Simulation summary

HSE06 run on ZrSnTe (I4/mmm) finished: calculated band gap with spin-orbit coupling = 0.00 eV
r2SCAN run on hexagonal Zr3NiPtAuAl3 (P-6) finished: calculated band gap with spin-orbit coupling = 0.00 eV
r2SCAN run on AuSn2 (I4/mcm) finished: calculated band gap with spin-orbit coupling = 0.00 eV [lab value: AuSn2 (Pbca): band gap = 0 eV (a metal, no gap)]
r²SCAN+rVV10 run on tetragonal Sr2Pt3AgBi4 (P-4m2) finished: calculated band gap with spin-orbit coupling = 0.00 eV
HSE06 run on orthorhombic BaInAs (Pnma) finished: calculated band gap with spin-orbit coupling = 0.00 eV
HSE06 run on cubic AgSnSb (F-43m) finished: calculated band gap with spin-orbit coupling = 0.00 eV
r2SCAN run on hexagonal Ta4CuGaC2 (P-6m2) finished: calculated band gap with spin-orbit coupling = 0.00 eV
r2SCAN run on hexagonal V4AuGaN2 (P-6m2) finished: calculated band gap with spin-orbit coupling = 0.00 eV
HSE06 run on Ca3Y4Te8 (C2/m) finished: calculated band gap with spin-orbit coupling = 0.00 eV
HSE06 run on (BixSb1−x)2S3 (x = 0.25) (Pnma), randomly mixed alloy finished: calculated band gap with spin-orbit coupling = 1.71 eV, calculated least direct gap = 1.96 eV, calculated gap bowing = 0.09 eV, bowing with spin-orbit coupling = 0.44 eV
r²SCAN+rVV10 run on hexagonal RbV3Sb5 (P6/mmm) finished: calculated band gap with spin-orbit coupling = 0.00 eV [lab value: band gap = 0 eV (a metal, no gap)]
r2SCAN run on ErTl (Pm-3m) (remark: 4f levels left out) finished: calculated band gap with spin-orbit coupling = 0.00 eV
HSE06 run on BiAuTe2 (R-3m) finished: calculated band gap with spin-orbit coupling = 0.00 eV
HSE06 run on orthorhombic ScTe5 (Cmcm) finished: calculated band gap with spin-orbit coupling = 0.00 eV
r2SCAN run on hexagonal Ta2Fe3Ge (P63/mmc) finished: calculated band gap with spin-orbit coupling = 0.00 eV
HSE06 run on trigonal Rb3Cu2AuCl8 (P-3m1) finished: calculated band gap with spin-orbit coupling = 0.00 eV
HSE06 run on orthorhombic Ba2InBi2 (Cmc21) finished: calculated band gap with spin-orbit coupling = 0.00 eV
r2SCAN run on monoclinic RhBiSb (P21/c) finished: calculated band gap with spin-orbit coupling = 0.00 eV
r2SCAN run on orthorhombic Ti6IrC4 (Cmcm) finished: calculated band gap with spin-orbit coupling = 0.00 eV
HSE06 run on orthorhombic Sr2AuTe (Cmcm) finished: calculated band gap with spin-orbit coupling = 0.00 eV
r2SCAN run on Ca2Pt4Ga3Sn (P-4m2) finished: calculated band gap with spin-orbit coupling = 0.00 eV
HSE06 run on tetragonal La2RuOsP2O2 (P-4m2) finished: calculated band gap with spin-orbit coupling = 0.00 eV
r2SCAN run on tetragonal Sr2Pt4GaAs3 (P-4m2) finished: calculated band gap with spin-orbit coupling = 0.00 eV
HSE06 run on orthorhombic AgSnTeS4 (Imma) finished: calculated band gap with spin-orbit coupling = 0.00 eV